Computed values

Crystal; Space group; Theory; Result
VNbSi₂As₂; #99; DFT-r2SCAN; "magnitude of the V quadrupole coupling constant 5.73 MHz; highest zero-field quadrupole resonance frequency of the V nuclei 1.23 MHz; Si-site V_zz -3.63 ×10²¹ V/m²; (V_xx − V_yy)/V_zz at the Si site 0.05"
Ce₅Mn₂B₆ (cerium manganese boride); #166; DFT-r2SCAN; "magnitude of the B quadrupole coupling constant 0.495 MHz; highest zero-field quadrupole resonance frequency of the B nuclei 0.248 MHz"
Na3Li3Al2F12; Ia-3d; DFT-r2SCAN; "magnitude of the Li quadrupole coupling constant 0.0074 MHz; highest zero-field quadrupole resonance frequency of the Li nuclei 0.0037 MHz; Al-site V_zz -0.29 ×10²¹ V/m²; (V_xx − V_yy)/V_zz at the Al site 0.00; magnitude of the Al quadrupole coupling constant 1.03 MHz; highest zero-field quadrupole resonance frequency of the Al nuclei 0.309 MHz"
Rb3BiO3; P213; DFT-r2SCAN; "magnitude of the O quadrupole coupling constant 5.30 MHz; highest zero-field quadrupole resonance frequency of the O nuclei 1.58 MHz"
Cs₂Na₂ZnAs₂ (cesium sodium zinc arsenide); #166; r²SCAN+rVV10; "magnitude of the Na quadrupole coupling constant 3.46 MHz; highest zero-field quadrupole resonance frequency of the Na nuclei 1.73 MHz; Zn-site V_zz -15.1 ×10²¹ V/m²; (V_xx − V_yy)/V_zz at the Zn site 0.00; magnitude of the Zn quadrupole coupling constant 44.7 MHz; highest zero-field quadrupole resonance frequency of the Zn nuclei 13.4 MHz"
K₂CuPt₂O₆ (potassium copper platinum oxide); #12; r²SCAN+U; "magnitude of the Cu quadrupole coupling constant 124 MHz; highest zero-field quadrupole resonance frequency of the Cu nuclei 62.5 MHz"
CsBa2UO5; Immm; r²SCAN+U; "magnitude of the Ba quadrupole coupling constant 55.9 MHz; highest zero-field quadrupole resonance frequency of the Ba nuclei 28.3 MHz"
ScZr₂Zn intermetallic; #71; DFT-r2SCAN; "magnitude of the Zr quadrupole coupling constant 34.9 MHz; highest zero-field quadrupole resonance frequency of the Zr nuclei 10.1 MHz; Zn-site V_zz -1.08 ×10²¹ V/m²; (V_xx − V_yy)/V_zz at the Zn site 0.92; magnitude of the Zn quadrupole coupling constant 3.19 MHz; highest zero-field quadrupole resonance frequency of the Zn nuclei 0.854 MHz"
MgNiIn4; I4/mcm; DFT-r2SCAN; "magnitude of the In quadrupole coupling constant 120 MHz; highest zero-field quadrupole resonance frequency of the In nuclei 18.6 MHz"
KHF; #12; r²SCAN+rVV10; "magnitude of the H quadrupole coupling constant 0.199 MHz; highest zero-field quadrupole resonance frequency of the H nuclei 0.150 MHz; F-site V_zz 0.54 ×10²¹ V/m²; (V_xx − V_yy)/V_zz at the F site 0.09"
Sc₂Mg₃Al₂ intermetallic; #65; DFT-r2SCAN; "magnitude of the Al quadrupole coupling constant 6.09 MHz; highest zero-field quadrupole resonance frequency of the Al nuclei 1.77 MHz"
UFr₂O₂S₂; #12; r²SCAN+rVV10; "magnitude of the O quadrupole coupling constant 0.584 MHz; highest zero-field quadrupole resonance frequency of the O nuclei 0.158 MHz; S-site V_zz -4.86 ×10²¹ V/m²; (V_xx − V_yy)/V_zz at the S site 0.05; magnitude of the S quadrupole coupling constant 8.16 MHz; highest zero-field quadrupole resonance frequency of the S nuclei 4.08 MHz"
Sr₂Cu₃GaGe₄ (strontium copper gallium germanide); #115; DFT-r2SCAN; "magnitude of the Ga quadrupole coupling constant 14.7 MHz; highest zero-field quadrupole resonance frequency of the Ga nuclei 7.36 MHz"
La₂Rh₃PdSi₄ (lanthanum rhodium palladium silicide); #115; DFT-r2SCAN; "magnitude of the Pd quadrupole coupling constant 69.2 MHz; highest zero-field quadrupole resonance frequency of the Pd nuclei 20.8 MHz"
Fr₃NaMn₂Cl₈ (francium sodium manganese chloride); #164; r²SCAN+U+rVV10; "magnitude of the Mn quadrupole coupling constant 26.8 MHz; highest zero-field quadrupole resonance frequency of the Mn nuclei 8.05 MHz"
V₄Ga₂N (vanadium gallium nitride); #141; DFT-r2SCAN; "magnitude of the N quadrupole coupling constant 0.208 MHz; highest zero-field quadrupole resonance frequency of the N nuclei 0.182 MHz"
La2MoC2; P42/mnm; DFT-r2SCAN; "magnitude of the Mo quadrupole coupling constant 4.55 MHz; highest zero-field quadrupole resonance frequency of the Mo nuclei 1.26 MHz"
BaAu₃Ga₂ intermetallic; #63; DFT-r2SCAN; "magnitude of the Ga quadrupole coupling constant 20.1 MHz; highest zero-field quadrupole resonance frequency of the Ga nuclei 10.1 MHz"
CaVNiP₂ (calcium vanadium nickel phosphide); #119; DFT-r2SCAN; "magnitude of the V quadrupole coupling constant 3.05 MHz; highest zero-field quadrupole resonance frequency of the V nuclei 0.654 MHz; Ni-site V_zz 1.98 ×10²¹ V/m²; (V_xx − V_yy)/V_zz at the Ni site 0.00; magnitude of the Ni quadrupole coupling constant 7.77 MHz; highest zero-field quadrupole resonance frequency of the Ni nuclei 3.89 MHz"
C13H17Cl2NO; P21; r²SCAN+rVV10; "magnitude of the N quadrupole coupling constant 1.33 MHz; highest zero-field quadrupole resonance frequency of the N nuclei 1.29 MHz"
SnTlBrF₂; #11; r²SCAN+rVV10; "magnitude of the Br quadrupole coupling constant 40.7 MHz; highest zero-field quadrupole resonance frequency of the Br nuclei 20.4 MHz"
Ti₅InSb₂ (titanium indium antimonide); #140; DFT-r2SCAN; "magnitude of the Sb quadrupole coupling constant 171 MHz; highest zero-field quadrupole resonance frequency of the Sb nuclei 48.7 MHz"
Sr₂ZnIn intermetallic; #123; DFT-r2SCAN; "magnitude of the Zn quadrupole coupling constant 3.22 MHz; highest zero-field quadrupole resonance frequency of the Zn nuclei 0.967 MHz; In-site V_zz 7.43 ×10²¹ V/m²; (V_xx − V_yy)/V_zz at the In site 0.00; magnitude of the In quadrupole coupling constant 139 MHz; highest zero-field quadrupole resonance frequency of the In nuclei 23.1 MHz"
Ca2CoSbO6; P21/m; r²SCAN+U; "magnitude of the Sb quadrupole coupling constant 143 MHz; highest zero-field quadrupole resonance frequency of the Sb nuclei 42.5 MHz"